Computed values

r²SCAN run on Cu₅Pt₆Fe (space group Immm) (remark: metallic, and in good metals electrons carry most of the heat) finished: bulk over shear modulus = 2.97, longitudinal sound speed = 4.45 km/s, transverse sound speed = 2.15 km/s, mean sound speed = 2.41 km/s, Debye temperature = 301 K, minimum lattice thermal conductivity = 0.86 W/(m K)
r²SCAN run on Sc4MnRh5 (space group P4/mmm) (remark: metallic, and in good metals electrons carry most of the heat) finished: bulk over shear modulus = 2.22, longitudinal sound speed = 5.63 km/s, transverse sound speed = 2.99 km/s, mean sound speed = 3.34 km/s, Debye temperature = 394 K, minimum lattice thermal conductivity = 1.0 W/(m K)
r2SCAN+U run on Mn₂LaSr₂O₇ (space group I4mm) (remark: metallic, and in good metals electrons carry most of the heat) finished: bulk over shear modulus = 1.83, longitudinal sound speed = 6.72 km/s, transverse sound speed = 3.78 km/s, mean sound speed = 4.21 km/s, Debye temperature = 539 K, minimum lattice thermal conductivity = 1.5 W/(m K)
r2SCAN+U run on MoZrBa₂O₆ (space group I4/mmm) finished: bulk over shear modulus = 1.90, longitudinal sound speed = 6.64 km/s, transverse sound speed = 3.69 km/s, mean sound speed = 4.11 km/s, Debye temperature = 505 K, minimum lattice thermal conductivity = 1.3 W/(m K)
r²SCAN run on RuLaGe₂ (space group P2₁/m) (remark: metallic, and in good metals electrons carry most of the heat) finished: bulk over shear modulus = 2.12, longitudinal sound speed = 4.80 km/s, transverse sound speed = 2.58 km/s, mean sound speed = 2.88 km/s, Debye temperature = 313 K, minimum lattice thermal conductivity = 0.74 W/(m K)
r²SCAN run on Ba2Zn3Al4Sn (space group P-4m2) (remark: metallic, and in good metals electrons carry most of the heat) finished: bulk over shear modulus = 1.67, longitudinal sound speed = 4.35 km/s, transverse sound speed = 2.51 km/s, mean sound speed = 2.79 km/s, Debye temperature = 290 K, minimum lattice thermal conductivity = 0.64 W/(m K)
r2SCAN+U run on FeScF5 (space group P21/c) finished: bulk over shear modulus = 1.43, longitudinal sound speed = 4.68 km/s, transverse sound speed = 2.82 km/s, mean sound speed = 3.11 km/s, Debye temperature = 381 K, minimum lattice thermal conductivity = 0.97 W/(m K)
r²SCAN run on LaAu4As (space group F-43m) (remark: metallic, and in good metals electrons carry most of the heat) finished: bulk over shear modulus = 6.17, longitudinal sound speed = 3.23 km/s, transverse sound speed = 1.18 km/s, mean sound speed = 1.34 km/s, Debye temperature = 145 K, minimum lattice thermal conductivity = 0.41 W/(m K)
r²SCAN run on ZnCu₂GeTe₂S₂ (space group Fmm2) finished: bulk over shear modulus = 2.19, longitudinal sound speed = 4.40 km/s, transverse sound speed = 2.35 km/s, mean sound speed = 2.62 km/s, Debye temperature = 276 K, minimum lattice thermal conductivity = 0.63 W/(m K)
r²SCAN run on Rh₂HfP₂ (space group P3̄m1) (remark: metallic, and in good metals electrons carry most of the heat) finished: bulk over shear modulus = 2.56, longitudinal sound speed = 5.54 km/s, transverse sound speed = 2.81 km/s, mean sound speed = 3.15 km/s, Debye temperature = 376 K, minimum lattice thermal conductivity = 1.0 W/(m K)
r2SCAN+U run on MnSrAsO₆ (space group P312) (remark: metallic, and in good metals electrons carry most of the heat) finished: bulk over shear modulus = 2.63, longitudinal sound speed = 6.15 km/s, transverse sound speed = 3.09 km/s, mean sound speed = 3.46 km/s, Debye temperature = 443 K, minimum lattice thermal conductivity = 1.3 W/(m K)
r²SCAN run on BeLa₂BaO₅ (space group P2₁/c) finished: bulk over shear modulus = 2.07, longitudinal sound speed = 5.50 km/s, transverse sound speed = 2.98 km/s, mean sound speed = 3.33 km/s, Debye temperature = 410 K, minimum lattice thermal conductivity = 1.1 W/(m K)
r²SCAN run on AuHfSc (space group P4mm) (remark: metallic, and in good metals electrons carry most of the heat) finished: bulk over shear modulus = 2.23, longitudinal sound speed = 3.91 km/s, transverse sound speed = 2.07 km/s, mean sound speed = 2.32 km/s, Debye temperature = 252 K, minimum lattice thermal conductivity = 0.60 W/(m K)
r2SCAN+rVV10 run on Sb₂TeSe₂ (space group R3m) finished: bulk over shear modulus = 1.63, longitudinal sound speed = 3.20 km/s, transverse sound speed = 1.86 km/s, mean sound speed = 2.06 km/s, Debye temperature = 200 K, minimum lattice thermal conductivity = 0.41 W/(m K)
r²SCAN run on K₂Ru(SO₄)₂·6H₂O (space group P2₁/c) finished: bulk over shear modulus = 2.61, longitudinal sound speed = 4.23 km/s, transverse sound speed = 2.13 km/s, mean sound speed = 2.39 km/s, Debye temperature = 326 K, minimum lattice thermal conductivity = 0.99 W/(m K)
r2SCAN+rVV10 run on La4RhIrSe2 (space group P2/m) (remark: metallic, and in good metals electrons carry most of the heat) finished: bulk over shear modulus = 2.33, longitudinal sound speed = 3.92 km/s, transverse sound speed = 2.05 km/s, mean sound speed = 2.29 km/s, Debye temperature = 226 K, minimum lattice thermal conductivity = 0.49 W/(m K)